Computed values

- hexagonal W$_{4}$GaGeC$_{2}$ in P$\bar{6}$m2: GGA-PBEsol incompressibility 240 GPa
- calcium metagermanate perovskite in Pnma: r²SCAN incompressibility 199 GPa; vs experiment: bulk modulus = 198 GPa (perovskite, isotropic aggregate)
- orthorhombic Mg$_{6}$Au$_{5}$ in Immm: r²SCAN incompressibility 79 GPa
- double perovskite cesium sodium lanthanum chloride: r²SCAN+rVV10 incompressibility 23 GPa
- orthorhombic BrCl (bromine monochloride) in Cmcm: r²SCAN+rVV10 incompressibility 13 GPa
- tetragonal zirconium tetrafluoride: r²SCAN incompressibility 106 GPa
- orthorhombic Zr$_{3}$Pd$_{3}$Zn$_{2}$Al in Amm2: r²SCAN incompressibility 142 GPa
- tetragonal Cu$_{3}$In$_{3}$SiSe$_{8}$ in P$\bar{4}$: r²SCAN+rVV10 incompressibility 54 GPa